Cs4CdNi3F12 (R-3m) (at 300 K) was studied in r2SCAN+U, where its phonon thermal conductivity along the a axis equals 1.5 W/mK, its b-axis lattice thermal conductivity equals 1.5 W/mK and its κph ∥ c equals 1.9 W/mK.

Within r2SCAN+rVV10 with HSE06 band edges, Zr on Sc's site in Na3NdSc2Te6 (C2/m) (in the growth that favours it most) is found to have a ΔEf(q = +1) with the Fermi energy at the VBM of -0.84 eV, a ΔEf(q = 0) with the Fermi energy at the VBM of 0.15 eV and a ΔEf(q = -1) with the Fermi energy at the VBM of 1.50 eV.

Within PBEsol, orthorhombic Cu2ZnGeTe4 (Aem2) is found to have an E_form of -0.1 eV atom⁻¹.

orthorhombic Ti4O (Cmce) was studied in PBEsol, where its mean atomic volume equals 14 A^3/atom.

TaHSeS (R3m) was studied in HSE06, where its calculated minimum direct energy gap equals 2.78 eV, its calculated electronic band gap Eg with SOC included equals 2.29 eV and its calculated SOC-corrected minimum direct gap equals 2.67 eV.

tetragonal Cs2MnF5 (P4/mmm) (at 300 K) was studied in r2SCAN+U, where its third-order anharmonic force in classically sampled thermal configurations as a percent of the harmonic force equals 22, its percentage share of four-phonon interactions in the scattering of heat-conducting phonons equals 18 and its percentage of lattice thermal conductivity from wave-like tunnelling equals 12.

trigonal Li2CeAs2 (P-3m1) was studied in r2SCAN shifted to the HSE06 gap, where its ordinary refractive index at 589 nm equals 4.47 and its refractive index at 589 nm for light polarized along c equals 3.90.

Within r2SCAN+U, cubic MnInF3 (Pm-3m) is found to have a Pugh's ductility index (B/G) of 2.79, a vl of 4.69 km/s, a transverse elastic wave velocity vt of 2.31 km/s, an average sound velocity of 2.59 km/s, a Debye temperature (ΘD) of 311 K and a minimum lattice thermal conductivity κ_min of 0.84 W/mK.

Within PET-OMat-S+D3(BJ) (machine-learned potential), trigonal MgZnO2 (P-3m1) (at 5 GPa) is found to have a κl,avg (300 K) of 8.440 W/mK, an in-plane (⊥ c) lattice thermal conductivity at 300 K of 9.339 W/mK, a c-axis phonon thermal conductivity κph at T = 300 K of 6.641 W/mK and a mean κ_lat of the monoisotopic crystal at T = 300 K of 8.635 W/mK.

Ag2HgSnS4 (I-42m) was studied in r2SCAN+rVV10, where its EFG tensor eigenvalue Vzz for Ag equals -3.82 ×10²¹ V/m², its Ag quadrupolar asymmetry parameter ηQ equals 0.00, its EFG tensor eigenvalue Vzz for Sn equals -0.38 ×10²¹ V/m², its Sn quadrupolar asymmetry parameter ηQ equals 0.00, its EFG tensor eigenvalue Vzz for S equals 10.5 ×10²¹ V/m² and its S quadrupolar asymmetry parameter ηQ equals 0.81.

Within r2SCAN, cubic HfCo4Pd (F-43m) is found to have an absolute local spin moment on Hf including SOC of 0.35 μB, an absolute local spin moment on Co including SOC of 1.83 μB and a total spin moment (SOC included) of 6.35 μB per formula unit.

Aluminum at the zinc position (Al_Zn) in zinc-blende ZnSe was studied in HSE06 (remark: shallow levels aren't counted), where its lowest-energy charge state throughout the bandgap equals 1 e.

The (210) face of galena (lead sulphide) (Fm-3m) (terminated by half a plane of PbS over PbS, from the bulk band edges) was studied in r2SCAN+rVV10, where its surface electron affinity (EA) equals 3.8 eV. Experimentally, PbS (Fm-3m) has a surface electron affinity of 4.6 eV (300 K).

monoclinic Ta4OTe9I4 (C2/c) was studied in r2SCAN+rVV10 shifted to the HSE06 gap, where its calculated blueshift of the absorption onset from the bandgap equals 0.32 eV, its direct optical absorption coefficient α at λ = 589 nm equals 11 per μm and its ideal solar cell efficiency η (thickness L = 0.5 μm, direct absorption) equals 27.1 %.

C3I3As3 (R-3c) (at 3 GPa) was studied in rVV10, where its calculated direct gap Eg,dir equals 0.989 eV.

Within PBEsol, SrAgGe3 (I4mm) is found to have a minimum optical phonon frequency ω_min at the Γ point (imaginary modes negative) of 72.02 1/cm, a basal-plane ρe-ph at 300 K of 18.66 μΩ·cm, an e-ph resistivity at 300 K (I ∥ c) of 142.0 μΩ·cm, a dimensionless electron–phonon coupling λel-ph of 0.622 and a mean free path le of conduction electrons at 300 K of 7.402 nm.